DFT results

Crystal, Space group, System, Theory, Remark, Magnetic moment [μB/atom]
CaBeI4 (calcium beryllium iodide), "Pmn21, #31", -, r2SCAN+rVV10, -, 0.00
KCO2(NO3), "Amm2, #38", -, DFT (PBEsol), -, 0.00
UReOs intermetallic, "Cmcm, #63", -, DFT (r2SCAN), -, 0.62
Zn2AlSbN4, "Pmn21, #31", -, DFT (r2SCAN), -, 0.00
KYGe4, P-3m1, -, DFT (PBEsol), -, 0.00
ThBeGa2B (thorium beryllium gallium boride), "I4mm, #107", -, DFT (r2SCAN), -, 0.00
RbAlO2, P2/m, -, DFT (r2SCAN), -, 0.00
hexagonal ScRuSi, -, -, DFT (PBE), -, 0.00
Pb2WO5 (lead tungsten oxide), "C2/m, #12", -, r2SCAN+U, -, 0.00
Pr2CoAlO6 (praseodymium cobalt aluminum oxide), "C2/m, #12", -, DFT (r2SCAN), 4f moments left out, 0.00
TaBr2F2, Cmmm, -, rev-vdW-DF2, -, 0.00
Hf3NbOs4 intermetallic, "I4/mmm, #139", -, DFT (r2SCAN), -, 0.00
SrHgS2 (strontium mercury sulfide), "R-3m, #166", -, DFT (r2SCAN), -, 0.00
Th2S (thorium sulfide), "R-3m, #166", -, DFT (r2SCAN), -, 0.00
Ru4CoNiAl6, Cmmm, "(010) surface, 6.2 Å film", DFT (r2SCAN), -, 0.10
LuPd2Cd intermetallic, "Fm-3m, #225", -, DFT (r2SCAN), -, 0.00
CsBaAuC4 (cesium barium gold carbide), "I4mm, #107", -, hybrid DFT (HSE06), -, 0.00
SrCoF5, C2/c, -, r2SCAN+U, -, 0.00
V2Mo3Si3, Fmm2, -, r2SCAN+rVV10, -, 0.00
anti-CdCl2-type Cs2O, -, -, r2SCAN+rVV10, -, 0.00
Mg7Ag intermetallic, "P-6m2, #187", -, DFT (r2SCAN), -, 0.00
SrCaReC2 (strontium calcium rhenium carbide), "Pnma, #62", -, DFT (r2SCAN), -, 0.00
Cs2SnF6 (cesium tin fluoride), "Fm-3m, #225", -, DFT (PBE), -, 0.00
Sr3SnSe4, I4132, -, r2SCAN+rVV10, -, 0.00
CoZn, P-6m2, -, DFT (PBEsol), -, 0.62
EuAuGe (europium gold germanide), "R32, #155", -, DFT (r2SCAN), -, 2.28
Mn2GeSi2, "Pcca, #54", -, DFT (r2SCAN), -, 0.00
LaMgZn intermetallic, "P-62m, #189", -, DFT (PBE), -, 0.00
Ca2BeCrN4, I-4, -, DFT (r2SCAN), -, 0.00
ScMoRe, Imma, -, DFT (r2SCAN), -, 0.00
Sr8Bi4Ta3SbO24, "P-1, #2", -, hybrid DFT (HSE06), -, 0.00
CeTh2O4Se2, I4/mmm, -, DFT (r2SCAN), -, 0.00